DFT results

| compound | space group | functional | remark | result |
|---|---|---|---|---|
| O4 Pt1 Rh1 | Pmmm | PBE | - | unit cell volume 131.5 Å³; number of formula units Z 2 |
| CaMgF4 | C2/c | r2SCAN | - | unit cell volume (24 atoms) 293.6 Å³; volume per atom 12.23 Å³ |
| Ba1 Mo1 O4 Sr1 | I4mm | LDA | - | unit cell volume 199.3 Å³; number of atoms in the cell 14 |
| I1 O5 Ta1 W1 | Cm | r2SCAN+rVV10 | - | unit cell volume 258.6 Å³; number of atoms in the cell 16 |
| alpha-CoI2 | - | BLYP | it relaxed far from the starting structure | unit cell volume (3 atoms) 169.9 Å³ |
| Ag2 Ge1 Hg1 S3 Se1 | Cm | r2SCAN | - | unit cell volume 382.1 Å³; number of formula units Z 2 |
| B1 LaS | - | r2SCAN | - | unit cell volume (8 atoms) 204.0 Å³ |
| Ga1 P1 Sr1 | P3m1 | r2SCAN | - | unit cell volume (3 atoms) 73.30 Å³; volume per atom 24.43 Å³ |
| Heusler Ni2HfGa | - | optB88-vdW | - | unit cell volume (Z = 4) 223.7 Å³; volume per atom 13.98 Å³ |
| In4 S8 Sn1 | R3m | r2SCAN+rVV10 | - | unit cell volume (hexagonal axes, Z = 3) 913.0 Å³ |
| Au3SnBiSb | Cmcm | LDA | - | unit cell volume (Z = 4) 550.4 Å³ |
| Cr1 Ir2 Zn1 | P4/mmm | SOGGA | - | unit cell volume (4 atoms) 52.15 Å³ |
| LiBaH3 | Pm-3m | r2SCAN | - | unit cell volume 63.95 Å³; number of atoms in the cell 5 |
| Be35 Mo1 O36 | P3m1 | r2SCAN0 | - | unit cell volume (Z = 1) 499.0 Å³ |
| RbAl6O2N5 | P-4m2 | r2SCAN+rVV10 | - | unit cell volume (Z = 1) 159.2 Å³ |
| Rb3 S12 Sc8 | P2/m | r2SCAN+rVV10 | - | unit cell volume 518.0 Å³; number of formula units Z 1 |
| Ag3 Ga3 La1 | P21/m | r2SCAN | - | unit cell volume 278.7 Å³; number of atoms in the cell 14 |
| Zr3Pd | Pm-3n | r2SCAN | - | unit cell volume 163.9 Å³; number of atoms in the cell 8; volume per atom 20.49 Å³ |
| Al2 Cu2 S1 Se3 | C2 | r2SCAN | - | unit cell volume 331.9 Å³; number of formula units Z 2 |
| As2 In4 P1 Sb1 | R3m | PET-OMat-S (machine-learned potential) | - | unit cell volume (hexagonal axes) 731.9 Å³; number of formula units Z 3 |
| Al1 Ga1 In2 Se6 | R3 | PBE | - | unit cell volume (hexagonal axes) 723.3 Å³; number of formula units Z 3 |
| C4 Nb1 Si3 | R3m | GFN1-xTB (tight binding) | - | unit cell volume (hexagonal axes, 24 atoms) 285.5 Å³ |
| Hg1 Mg1 Te2 | P-4m2 | PET-OMat-S (machine-learned potential) | - | unit cell volume 142.5 Å³; number of atoms in the cell 4; volume per atom 35.63 Å³ |
| Ir2ZnAl | P4/mmm | HSE03 | - | unit cell volume (Z = 1) 53.79 Å³ |